Calculated properties

Within r2SCAN, GeLa$_{3}$Pd$_{3}$ in Imm2, #44 is found to have an energy above the hull (EAH) of 37 meV/atom, a cohesive energy (E$_{coh}$) of 4.88 eV/atom, a D(E$_{F}$) of 0.53 per eV per atom, a bare Sommerfeld coefficient of 8.75 mJ/(mol K²) and a ρ$_{calc}$ of 7.73 g/cm³.

Within r2SCAN, CoZn$_{5}$Zr in P4/mmm, #123 is found to have an energy above the hull (EAH) of 98 meV/atom, a cohesive energy (E$_{coh}$) of 2.67 eV/atom, a D(E$_{F}$) of 0.29 per eV per atom, a bare Sommerfeld coefficient of 4.90 mJ/(mol K²) and a ρ$_{calc}$ of 7.16 g/cm³.

HfN$_{4}$ScZr$_{2}$ in P2/m, #10 was studied in r2SCAN, where its energy above the hull (EAH) equals 17 meV/atom, its cohesive energy (E$_{coh}$) equals 7.14 eV/atom, its D(E$_{F}$) equals 0.28 per eV per atom, its bare Sommerfeld coefficient equals 5.20 mJ/(mol K²), its ρ$_{calc}$ equals 8.16 g/cm³ and its formation energy with SOC equals -2.020 eV/atom.

Within r2SCAN, In$_{3}$Pd$_{4}$Sn in Im$\bar{3}$m, #229 is found to have an energy above the hull (EAH) of 49 meV/atom, a cohesive energy (E$_{coh}$) of 3.86 eV/atom, a D(E$_{F}$) of 0.27 per eV per atom, a bare Sommerfeld coefficient of 5.12 mJ/(mol K²), a ρ$_{calc}$ of 10.44 g/cm³ and a formation energy with SOC of -0.502 eV/atom.

Within r2SCAN, PtY$_{3}$Zn$_{3}$ in Imm2, #44 is found to have an energy above the hull (EAH) of 63 meV/atom, a cohesive energy (E$_{coh}$) of 3.84 eV/atom, a D(E$_{F}$) of 0.75 per eV per atom, a bare Sommerfeld coefficient of 12.39 mJ/(mol K²), a ρ$_{calc}$ of 7.07 g/cm³ and a formation energy with SOC of -0.632 eV/atom.

Within r2SCAN, B$_{3}$Br$_{5}$C$_{6}$La$_{9}$ in Pmmn, #59 is found to have an energy above the hull (EAH) of 0.0 meV/atom, a cohesive energy (E$_{coh}$) of 5.74 eV/atom, a D(E$_{F}$) of 0.38 per eV per atom, a bare Sommerfeld coefficient of 20.9 mJ/(mol K²) and a ρ$_{calc}$ of 5.65 g/cm³.

Ga$_{6}$Ni$_{5}$ in Immm, #71 was studied in r2SCAN, where its energy above the hull (EAH) equals 43 meV/atom, its cohesive energy (E$_{coh}$) equals 4.03 eV/atom, its D(E$_{F}$) equals 0.40 per eV per atom, its bare Sommerfeld coefficient equals 10.3 mJ/(mol K²) and its ρ$_{calc}$ equals 8.51 g/cm³.

Au$_{4}$La$_{3}$Sr$_{3}$ in Amm2, #38 was studied in r2SCAN, where its energy above the hull (EAH) equals 54 meV/atom, its cohesive energy (E$_{coh}$) equals 3.75 eV/atom, its D(E$_{F}$) equals 0.76 per eV per atom, its bare Sommerfeld coefficient equals 17.9 mJ/(mol K²), its ρ$_{calc}$ equals 7.90 g/cm³ and its formation energy with SOC equals -0.687 eV/atom.

Ir$_{4}$NiRu$_{4}$ in I4/mmm, #139 was studied in r2SCAN, where its energy above the hull (EAH) equals 47 meV/atom, its cohesive energy (E$_{coh}$) equals 6.48 eV/atom, its D(E$_{F}$) equals 0.84 per eV per atom, its bare Sommerfeld coefficient equals 17.91 mJ/(mol K²), its ρ$_{calc}$ equals 16.77 g/cm³ and its formation energy with SOC equals -0.009 eV/atom.

Ni2Zn5 in P4/mbm was studied in r2SCAN, where its energy above the hull (EAH) equals 43 meV/atom, its cohesive energy (E$_{coh}$) equals 2.55 eV/atom, its D(E$_{F}$) equals 0.37 per eV per atom, its bare Sommerfeld coefficient equals 6.02 mJ/(mol K²) and its ρ$_{calc}$ equals 8.04 g/cm³.

Within r2SCAN, AgGe$_{2}$LaZn in I$\bar{4}$m2, #119 is found to have an energy above the hull (EAH) of 23 meV/atom, a cohesive energy (E$_{coh}$) of 3.71 eV/atom, a D(E$_{F}$) of 0.48 per eV per atom, a bare Sommerfeld coefficient of 5.60 mJ/(mol K²) and a ρ$_{calc}$ of 7.44 g/cm³.

Mg$_{3}$Pd$_{12}$Zr in P4/mmm, #123 was studied in r2SCAN, where its energy above the hull (EAH) equals 12 meV/atom, its cohesive energy (E$_{coh}$) equals 4.32 eV/atom, its D(E$_{F}$) equals 0.81 per eV per atom, its bare Sommerfeld coefficient equals 30.6 mJ/(mol K²) and its ρ$_{calc}$ equals 9.70 g/cm³.